yttrium thorium protactinium arsenide (YThPaAs₄) (I2₁2₁2₁) by r²SCAN+rVV10 => density 8.66 g/cm³, energy above competing phases 39 meV/atom, cohesive energy 5.66 eV/atom